First-principles data

1. KAgUS3 (space group Cmcm): r²SCAN+rVV10 uranium site moment 1.94 μ_B
2. BiSb3Te6 (space group Cm): r²SCAN+rVV10 and r²SCAN strongest infrared line wavenumber 60 1/cm, integrated IR intensity (strongest peak) 1871 km/mol, total integrated IR intensity 7815 km/mol, frequency of the highest polar LO mode 168 1/cm
3. LiScSi2O6 (space group P21/c): r2SCAN DOS effective mass md* of the conduction band 9.9 m0, 300 K effective density of conduction-band states NC 7.8e+20 cm⁻³, spacing of the two lowest CBs 0.00 eV, effective mass of holes 6.0 m0, hole DOS mass mdh 6.5 m0, effective density of states at the valence band edge at 300 K 4.1e+20 cm⁻³
4. SmNiSi (space group I4_1md): HISS average DOS within approximately ±0.2 eV of the Fermi level 0.476 states/eV per atom, degree of spin polarisation around EF 9.97 %, largest atomic spin magnetic moment 5.059 μ_B
5. amorphous La2O3, C on O's site, mean over sites: r2SCAN (remark: the same calculation in HSE06 failed its lab check; a learned potential made the glass) (+2/+1) charge transition level above the VBM 2.34 eV, (+1/0) charge transition level above the VBM 2.68 eV, acceptor ionization energy (0/-1) 2.67 eV, (-1/-2) charge transition level above the VBM 2.61 eV, (+1/-1) charge transition level above the VBM 2.68 eV, (0/-2) charge transition level above the VBM 2.64 eV
6. Ca2LaInN (space group P4/mmm): r²SCAN+rVV10 resistivity–mean free path product along the worst axis 24.1 ×10⁻¹⁶ Ω m², spin polarisation of the current -20 %
7. Sr16YCo7Nb8O48 (space group Fm-3m): r²SCAN+U magnetization M 0.0 μB/atom
8. Ba2InSbSe5 (space group Cmc21): r²SCAN+SOC (remark: The undoped crystal's own electrons and holes change the coefficient by 10 μV/K or more up to 10¹⁸ per cm³ at 900 K, and the second set's often at heavier doping and lower temperature too. Those values hang on the gap, and on giving electrons and holes the same relaxation time. r2SCAN usually makes a gap too narrow. HSE06 gives these bands a gap of 1.45 eV) intrinsic a-axis thermopower at 600 K -467 μV K⁻¹, intrinsic a-axis thermopower at 900 K -370 μV K⁻¹, b-axis Seebeck coefficient αb (undoped, T = 600 K) -609 μV K⁻¹, b-axis Seebeck coefficient αb (undoped, T = 900 K) -326 μV K⁻¹